First-principles data

| crystal | space group | case | theory | binding energy from the Fermi level [eV] | binding energy shift [eV] | initial state part of the shift [eV] | screening part of the shift [eV] |
|---|---|---|---|---|---|---|---|
| LaPd₂Si₂ | I4/mmm | Pd 3d level, reference: palladium, in space group 225 | r²SCAN | 336.55 | 1.47 | 0.90 | 0.57 |